Simulation summary

We ran DFT-PBE on LuCoMnO4 (R3m, #160) and found that its unit cell volume (hexagonal axes) is 255.2 Å³ and its number of atoms in the cell is 21.

We ran WC on Ag6AsPO6 (R3, #146) and found that its unit-cell volume (hexagonal axes, 42 atoms) is 572.0 Å³.

When RbKPb2S3 (Cm, #8) is calculated with DFT-r2SCAN, the volume of the conventional unit cell (Z = 2) is 467.1 Å³.

We ran DFT-PBEsol on In4GaP4Bi (R3m, #160) and found that its unit-cell volume (hexagonal axes) is 794.7 Å³, its number of formula units Z is 3 and its volume per atom is 26.49 Å³.

When Hf3Ti6CN2 (C2/m, #12) is calculated with DFT-r2SCAN, the cell volume (24 atoms) is 361.6 Å³.

When Sr2Ca2Al15 (R-3m, #166) is calculated with DFT-r2SCAN, the volume of the unit cell (hexagonal axes, Z = 3) is 1159 Å³.

When Pd8CuP2 (C2/m, #12) is calculated with DFT-r2SCAN, the unit cell volume (22 atoms) is 321.6 Å³.

We ran DFT-HSE06 on Ba4SbTe2I (F222, #22) and found that its unit cell volume is 1415 Å³ and its number of atoms in the cell is 32.

We ran DFT-r2SCAN on B3P2N (P3m1) and found that its conventional cell volume (Z = 2) is 117.1 Å³.

When Au3VSSe3 (R3m, #160) is calculated with DFT-HSE06, the unit cell volume (hexagonal axes) is 649.4 Å³, the number of atoms in the cell is 24 and the volume per atom is 27.06 Å³.

When Ta2MoO7 (C2/c, #15) is calculated with r²SCAN+U, the unit cell volume is 474.8 Å³, the number of formula units Z is 4 and the volume per atom is 11.87 Å³.

We ran DFT-PBEsol on ordered CdS0.6Se0.4 (Cm, #8) and found that its conventional cell volume (20 atoms) is 522.3 Å³.

When La2Cr2CSi2 (I4/mmm, #139) is calculated with SevenNet-0 (machine-learned potential), the unit cell volume is 264.9 Å³ and the number of formula units Z is 2.

When VSn (P6/mmm, #191) is calculated with DFT-PBEsol, the conventional cell volume (Z = 3) is 115.6 Å³.

We ran DFT-PBE on Ca2PtIn (Fm-3m, #225) and found that its unit cell volume (16 atoms) is 392.2 Å³.

When Al2B2NAs3 (Amm2, #38) is calculated with DFT-PBEsol, the unit cell volume (16 atoms) is 242.1 Å³.

When MoCo4Ga3 (I4/mmm, #139) is calculated with DFT-PBEsol, the unit cell volume (Z = 2) is 190.9 Å³ and the volume per atom is 11.93 Å³.

When Rb2TlSn3F9 (Amm2) is calculated with DFT-r2SCAN, the unit cell volume (Z = 2) is 657.9 Å³.

When Mg2P2O6·10H2O (Cm, #8) is calculated with r²SCAN+rVV10, the cell volume is 645.6 Å³ and the number of atoms in the cell is 80.

We ran PBE+D3(BJ) on MgSnO2 (P4mm, #99) and found that its cell volume is 68.38 Å³ and its number of atoms in the cell is 4.

We ran MACE-MPA-0 (machine-learned potential) on Zr4Mo4SiGe3 (Pm, #6) and found that its unit cell volume is 209.3 Å³ and its number of formula units Z is 1.

When Ba3CaZn4Sn4 (C2/m) is calculated with DFT-PBEsol, the unit cell volume is 693.8 Å³ and the number of formula units Z is 2.

We ran DFT-r2SCAN on VFe2SnPb2 (Amm2, #38) and found that its conventional cell volume (Z = 2) is 244.1 Å³ and its volume per atom is 20.34 Å³.

We ran optB88-vdW on PdAgZnTl (F-43m, #216) and found that its cell volume V is 298.1 Å³, its number of formula units Z is 4 and its volume per atom is 18.63 Å³.

When ordered Ga0.75Al0.25Sb (Cm, #8) is calculated with DFT-r2SCAN, the cell volume V is 464.7 Å³ and the number of atoms in the cell is 16.

We ran DFT-r2SCAN on Ni3ZnSi4As (C2/c, #15) and found that its cell volume (36 atoms) is 490.0 Å³.

We ran r²SCAN+rVV10 on CdAlSbPo (R3m, #160) and found that its unit cell volume (hexagonal axes, 12 atoms) is 395.3 Å³ and its volume per atom is 32.94 Å³.

We ran DFT-r2SCAN on K2Al2Sb2O7 (P-3m1, #164) and found that its conventional cell volume (13 atoms) is 222.7 Å³ and its volume per atom is 17.13 Å³.

We ran DFT-PBEsol on KReBr6 (R-3, #148) and found that its unit cell volume (hexagonal axes, 24 atoms) is 762.9 Å³.

When Co4NiAg3 (Cmmm, #65) is calculated with DFT (LDA), the volume of the conventional unit cell (16 atoms) is 197.9 Å³ and the volume per atom is 12.37 Å³.

We ran DFT (LDA) on Ag2Al2SO3 (Pc) and found that its volume of the unit cell is 220.5 Å³ and its number of formula units Z is 2.

When HfPt4 (I4/m, #87) is calculated with DFT-HSE06, the cell volume (10 atoms) is 160.6 Å³.